brucite-type CdH2O2, biaxial ε_∥ = -0.8%, (0001) plane by LDA => reciprocal of the direction-averaged inverse hole effective mass 1.033 m_e, E(ε) − E(0) 0.768 meV/atom, average of the two in-plane principal stresses (tension taken as positive) -1.354 GPa